DFT results

| formula | space group | method | result |
|---|---|---|---|
| Rh$_{3}$LaB | No. 221 | DFT-LDA | unit cell volume 74.23 Å³; number of formula units Z 1; volume per atom 14.85 Å³ |
| Ba4ZnCuO6 | C2/m | DFT (PBEsol) | unit cell volume (Z = 2) 405.2 Å³ |
| KGeH3 | Pnma | r2SCAN meta-GGA | unit cell volume (Z = 4) 334.6 Å³ |
| CuSrSi$_{3}$ | No. 107 | rSCAN | volume of the unit cell (Z = 2) 179.1 Å³ |
| Ta$_{2}$NiS$_{6}$ | No. 136 | HSE12 | cell volume V 349.4 Å³; number of atoms in the cell 18; volume per atom 19.41 Å³ |
| C15H16ClNO2S | P-1 | r2SCAN+rVV10 | unit cell volume (72 atoms) 671.0 Å³ |
| RuFeK$_{2}$S$_{6}$ | No. 160 | r2SCAN-L | unit-cell volume (hexagonal axes, Z = 3) 660.6 Å³; volume per atom 22.02 Å³ |
| WMo | P4/nmm | PET-OMAD-S (machine-learned potential) | cell volume V (4 atoms) 62.08 Å³ |
| HfNb2N | P4/nmm | DFT (PBEsol) | conventional cell volume 117.9 Å³; number of formula units Z 2 |
| Ga2AlSb3 | Pm | r2SCAN meta-GGA | unit cell volume (12 atoms) 349.0 Å³ |
| Ga$_{2}$Lu$_{6}$N | No. 225 | r2SCAN meta-GGA | unit-cell volume 778.7 Å³; number of atoms in the cell 36 |
| SrRuO$_{3}$ (SRO) | No. 140 | SevenNet-l3i5 (machine-learned potential) | cell volume (Z = 4) 251.3 Å³ |
| In2S3 | R-3c | optPBE-vdW | unit-cell volume (hexagonal axes, 30 atoms) 695.8 Å³ |
| InAu$_{2}$Y$_{3}$ | No. 123 | r2SCAN meta-GGA | cell volume (6 atoms) 145.4 Å³ |
| IrRh$_{3}$Mn$_{3}$Sb | No. 160 | r2SCAN+rVV10 | conventional cell volume (hexagonal axes, Z = 3) 349.4 Å³ |
| Fe$_{2}$YAsF$_{4}$ | No. 5 | r2SCAN+U | unit cell volume 280.2 Å³; number of atoms in the cell 16 |
| AuCr2SbO4 | P1 | r2SCAN+U+rVV10 | unit-cell volume 219.5 Å³; number of formula units Z 2; volume per atom 13.72 Å³ |
| AlScCO | No. 166 | r2SCAN meta-GGA | cell volume (hexagonal axes) 278.4 Å³; number of formula units Z 6; volume per atom 11.60 Å³ |
| P2O2Te | I4/mmm | HSE12 | unit cell volume (Z = 2) 136.8 Å³ |
| Pd$_{2}$ThSi$_{2}$ | No. 139 | DFT (PBEsol) | volume of the conventional unit cell (Z = 2) 174.5 Å³ |
| bixbyite alumina | - | BEEF-vdW | volume of the unit cell 725.6 Å³; number of formula units Z 16 |
| Ti2TaO2N | Pmm2 | r2SCAN meta-GGA | cell volume V 127.1 Å³; number of formula units Z 2 |
| 3R-zirconium dichloride | - | r2SCAN+D4 | unit cell volume (hexagonal axes) 196.7 Å³; number of formula units Z 3 |
| Pt3ZnO6 | Cmmm | MACE-MPA-0 (machine-learned potential) | volume of the unit cell 232.2 Å³; number of formula units Z 2; volume per atom 11.61 Å³ |
| Al4ZrGeS10 | Amm2 | r2SCAN meta-GGA | unit cell volume (Z = 2) 662.1 Å³; volume per atom 20.69 Å³ |
| Zr$_{4}$HgSr$_{23}$O$_{32}$ | No. 38 | r2SCAN meta-GGA | volume of the unit cell 2094 Å³; number of atoms in the cell 120 |
| Sc$_{15}$PtZn$_{8}$O$_{32}$ | No. 12 | HSE06 hybrid DFT | volume of the conventional unit cell 1331 Å³; number of formula units Z 2 |
| RbCuTe | P4/nmm | MACE-MPA-0+D3(BJ) (machine-learned potential) | unit cell volume 169.1 Å³; number of atoms in the cell 6; volume per atom 28.19 Å³ |
| PCl3 | P-1 | HSE06+D3(BJ) | unit cell volume (Z = 2) 223.8 Å³ |
| Bi$_{5}$InSr$_{2}$ | No. 65 | PET-OMat-S (machine-learned potential) | cell volume 516.2 Å³; number of atoms in the cell 16 |
| Pb$_{2}$Cs$_{2}$O$_{5}$ | No. 12 | r2SCAN meta-GGA | volume of the unit cell 394.2 Å³; number of atoms in the cell 18 |
| Nb$_{2}$K$_{2}$Si$_{3}$O$_{12}$ | No. 198 | DFT (PBEsol) | cell volume V (76 atoms) 1053 Å³; volume per atom 13.86 Å³ |